DFT results

Compound & Space group & Functional & Result \\
\hline
Ti$_{4}$Pt$_{3}$NiGe$_{4}$ & R3m, rhombohedral & r²SCAN & cell volume (hexagonal axes) 608.6 Å³; number of atoms in the cell 36; volume per atom 16.91 Å³ \\
V2W & Fd-3m & r²SCAN & unit-cell volume (Z = 8) 337.2 Å³; volume per atom 14.05 Å³ \\
Ni$_{8}$Cu & I4/mmm, tetragonal & GGA-PBEsol & unit cell volume (Z = 2) 188.4 Å³ \\
Ru$_{5}$GaGe$_{4}$ & P4/mmm, tetragonal & r²SCAN & unit-cell volume 135.7 Å³; number of formula units Z 1 \\
β-TeI & - & r2SCAN+rVV10 & unit-cell volume (Z = 8) 619.7 Å³ \\
YZr$_{5}$ & P-62m, hexagonal & r²SCAN & unit cell volume (Z = 1) 148.1 Å³ \\
Mn2ZnAs2 & P-3m1 & GGA-PBEsol & conventional cell volume (5 atoms) 83.55 Å³ \\
fergusonite LaNbO$_{4}$ & C2/c, monoclinic & RPBE & cell volume 357.8 Å³; number of atoms in the cell 24 \\
La$_{3}$AsP & C2/m, monoclinic & MACE-MPA-0 (machine-learned potential) & cell volume (Z = 4) 659.0 Å³ \\
murdochite-type PbCu$_{6}$O$_{8}$ & - & r²SCAN & cell volume V 788.4 Å³; number of formula units Z 4 \\
ZrTaTiWC4 & Cm & GGA-PBEsol & unit cell volume (Z = 2) 173.9 Å³ \\
Ba$_{3}$Mo$_{2}$O$_{6}$ & I4/mmm, tetragonal & r2SCAN+U & unit-cell volume (22 atoms) 359.3 Å³ \\
SbAlF$_{6}$ & R-3, rhombohedral & HSE & unit cell volume (hexagonal axes, 24 atoms) 361.3 Å³; volume per atom 15.05 Å³ \\
LiBi$_{3}$O$_{4}$I$_{2}$ & Amm2, orthorhombic & r2SCAN+D4 & unit-cell volume 413.6 Å³; number of formula units Z 2; volume per atom 20.68 Å³ \\
Bi$_{2}$GeO$_{5}$ & C2/c, monoclinic & r²SCAN & unit cell volume 1009 Å³; number of atoms in the cell 64 \\
Pd$_{2}$AgGa & P4/mmm, tetragonal & r²SCAN & conventional cell volume (Z = 1) 60.80 Å³ \\
CoSi & Pnma, orthorhombic & r²SCAN & cell volume 90.80 Å³; number of formula units Z 4 \\
CuCd2F6 & P42/mnm & r2SCAN+U & volume of the conventional unit cell (Z = 2) 247.7 Å³ \\
YNiAgZn & R3m, rhombohedral & SevenNet-l3i5 (machine-learned potential) & volume of the conventional unit cell (hexagonal axes, 12 atoms) 224.2 Å³; volume per atom 18.69 Å³ \\
Na$_{2}$MgZnSbAs & Pmm2, orthorhombic & HSE & unit cell volume (6 atoms) 145.3 Å³; volume per atom 24.21 Å³ \\
EuAlTeO$_{6}$ & P312, trigonal & r²SCAN & volume of the conventional unit cell (Z = 1) 110.3 Å³ \\
TaNbCr4 & I-4m2 & r²SCAN & unit cell volume (12 atoms) 164.5 Å³; volume per atom 13.71 Å³ \\
Rb$_{2}$AgBiCl$_{6}$ & I4/m, tetragonal & PET-OMAD-S (machine-learned potential) & cell volume 583.8 Å³; number of atoms in the cell 20 \\
MgCdZn$_{8}$O$_{10}$ & P3m1, trigonal & MACE-MPA-0 (machine-learned potential) & volume of the conventional unit cell 255.8 Å³; number of formula units Z 1; volume per atom 12.79 Å³ \\